Crystal  Space group  Theory  Phonon energy at which the cumulative resistivity at 77 K reaches 50% of its total [meV]
hexagonal ThAu₂  P6/mmm  PBEsol + SOC  8.9
hexagonal TbIr₃B₂  P6/mmm  r2SCAN  6.7